DFT results

Formula; Symmetry; Theory; Result
orthorhombic SrMg2Pd; Cmcm; r2SCAN; "average QTAIM atomic volume of Sr 22.4 Å3; average QTAIM atomic volume of Mg 15.6 Å3; average QTAIM atomic volume of Pd 48.1 Å3"
tetragonal Tl2InGaTe4; I-42m; r2SCAN+rVV10; "average QTAIM atomic volume of Tl 29.1 Å3; average QTAIM atomic volume of In 22.1 Å3; average QTAIM atomic volume of Ga 17.2 Å3; average QTAIM atomic volume of Te 39.1 Å3"
rhombohedral CaMg2Au4In; R-3m; r2SCAN; "average QTAIM atomic volume of Ca 13.2 Å3; average QTAIM atomic volume of Mg 6.4 Å3; average QTAIM atomic volume of Au 29.4 Å3; average QTAIM atomic volume of In 17.6 Å3"
monoclinic Pm2(CN2)S2; C2/m; r2SCAN; "average QTAIM atomic volume of Pm 17.9 Å3; average QTAIM atomic volume of C 5.5 Å3; average QTAIM atomic volume of N 15.5 Å3; average QTAIM atomic volume of S 29.6 Å3"
monoclinic SrSbS3; C2/m; r2SCAN+rVV10; "average QTAIM atomic volume of Sr 21.0 Å3; average QTAIM atomic volume of Sb 21.6 Å3; average QTAIM atomic volume of S 30.5 Å3"
tetragonal Sc4NiRu3; P4/mmm; r2SCAN; "average QTAIM atomic volume of Sc 10.2 Å3; average QTAIM atomic volume of Ni 18.9 Å3; average QTAIM atomic volume of Ru 23.1 Å3"
orthorhombic Y4CS3; Cmmm; r2SCAN; "average QTAIM atomic volume of Y 14.8 Å3; average QTAIM atomic volume of C 21.7 Å3; average QTAIM atomic volume of S 26.8 Å3"
orthorhombic LaNi2Al5; Immm; r2SCAN; "average QTAIM atomic volume of La 22.4 Å3; average QTAIM atomic volume of Ni 28.6 Å3; average QTAIM atomic volume of Al 11.3 Å3"
orthorhombic Zr3Ir2CuGa2Al; Amm2; r2SCAN; "average QTAIM atomic volume of Zr 13.4 Å3; average QTAIM atomic volume of Ir 25.5 Å3; average QTAIM atomic volume of Cu 18.4 Å3; average QTAIM atomic volume of Ga 16.6 Å3; average QTAIM atomic volume of Al 9.6 Å3"
hexagonal YPd2Pt3; P6/mmm; r2SCAN; "average QTAIM atomic volume of Y 15.3 Å3; average QTAIM atomic volume of Pd 16.6 Å3; average QTAIM atomic volume of Pt 19.6 Å3"
monoclinic KIn3Cl4; P2/c; r2SCAN+rVV10; "average QTAIM atomic volume of K 20.7 Å3; average QTAIM atomic volume of In 29.5 Å3; average QTAIM atomic volume of Cl 31.3 Å3"
orthorhombic BiInSn2Te5; Cmc21; r2SCAN+rVV10; "average QTAIM atomic volume of Bi 26.2 Å3; average QTAIM atomic volume of In 22.8 Å3; average QTAIM atomic volume of Sn 29.1 Å3; average QTAIM atomic volume of Te 39.4 Å3"
orthorhombic ErReB4; Pbam; r2SCAN; "average QTAIM atomic volume of Er 12.9 Å3; average QTAIM atomic volume of Re 14.4 Å3; average QTAIM atomic volume of B 8.4 Å3"
tetragonal Co2MoAl; P4/mmm; r2SCAN; "average QTAIM atomic volume of Co 15.0 Å3; average QTAIM atomic volume of Mo 14.0 Å3; average QTAIM atomic volume of Al 5.5 Å3"
Y2Fe6Ge3; P-62m; r2SCAN; "average QTAIM atomic volume of Y 15.1 Å3; average QTAIM atomic volume of Fe 13.8 Å3; average QTAIM atomic volume of Ge 21.5 Å3"
hexagonal Ta2Cu3Ge; P63/mmc; r2SCAN; "average QTAIM atomic volume of Ta 15.6 Å3; average QTAIM atomic volume of Cu 12.1 Å3; average QTAIM atomic volume of Ge 15.2 Å3"
Mg3Pd12Au; P4/mmm; r2SCAN; "average QTAIM atomic volume of Mg 5.3 Å3; average QTAIM atomic volume of Pd 17.6 Å3; average QTAIM atomic volume of Au 17.2 Å3"
AmP; Fm-3m; r2SCAN; "average QTAIM atomic volume of Am 20.9 Å3; average QTAIM atomic volume of P 27.4 Å3"
MnAsO2At; P21/m; r2SCAN; "average QTAIM atomic volume of Mn 12.4 Å3; average QTAIM atomic volume of As 14.3 Å3; average QTAIM atomic volume of O 13.0 Å3; average QTAIM atomic volume of At 41.3 Å3"
trigonal Ba2YMn2F11; P32; r2SCAN+U; "average QTAIM atomic volume of Ba 23.6 Å3; average QTAIM atomic volume of Y 12.2 Å3; average QTAIM atomic volume of Mn 10.4 Å3; average QTAIM atomic volume of F 14.5 Å3"
orthorhombic YSc2Ga; Cmcm; r2SCAN; "average QTAIM atomic volume of Y 21.9 Å3; average QTAIM atomic volume of Sc 19.9 Å3; average QTAIM atomic volume of Ga 35.4 Å3"
Eu(CH3ON)2(HCO2)3; C2; r2SCAN; "average QTAIM atomic volume of N 17.2 Å3; average QTAIM atomic volume of H 4.9 Å3; average QTAIM atomic volume of Eu 14.9 Å3; average QTAIM atomic volume of C 6.5 Å3; average QTAIM atomic volume of O 16.2 Å3"
orthorhombic La2Pd5Au5; Pmmm; r2SCAN; "average QTAIM atomic volume of La 21.8 Å3; average QTAIM atomic volume of Pd 17.7 Å3; average QTAIM atomic volume of Au 20.7 Å3"
Ba2Sr3Mg2; Cmmm; r2SCAN; "average QTAIM atomic volume of Ba 49.0 Å3; average QTAIM atomic volume of Sr 41.4 Å3; average QTAIM atomic volume of Mg 59.2 Å3"
orthorhombic InSn2Te3; Immm; r2SCAN+rVV10; "average QTAIM atomic volume of In 23.6 Å3; average QTAIM atomic volume of Sn 25.5 Å3; average QTAIM atomic volume of Te 37.0 Å3"
FrLi2At3; Cmcm; r2SCAN+rVV10; "average QTAIM atomic volume of Fr 48.6 Å3; average QTAIM atomic volume of Li 4.1 Å3; average QTAIM atomic volume of At 63.2 Å3"
YbPt; Pnma; r2SCAN; "average QTAIM atomic volume of Yb 15.7 Å3; average QTAIM atomic volume of Pt 27.8 Å3"
orthorhombic TiAuZnAl; Pmmm; r2SCAN; "average QTAIM atomic volume of Ti 11.0 Å3; average QTAIM atomic volume of Au 24.8 Å3; average QTAIM atomic volume of Zn 14.9 Å3; average QTAIM atomic volume of Al 11.9 Å3"
orthorhombic OsF6; Pnma; r2SCAN+rVV10; "average QTAIM atomic volume of Os 9.4 Å3; average QTAIM atomic volume of F 13.8 Å3"
Tl4PbBr6; R-3c; r2SCAN+rVV10; "average QTAIM atomic volume of Tl 32.5 Å3; average QTAIM atomic volume of Pb 23.4 Å3; average QTAIM atomic volume of Br 36.8 Å3"
tetragonal TaFe2Ni; P4/mmm; r2SCAN; "average QTAIM atomic volume of Ta 13.1 Å3; average QTAIM atomic volume of Fe 12.0 Å3; average QTAIM atomic volume of Ni 12.6 Å3"
LuRh3B2; P6/mmm; r2SCAN; "average QTAIM atomic volume of Lu 13.8 Å3; average QTAIM atomic volume of Rh 16.0 Å3; average QTAIM atomic volume of B 7.7 Å3"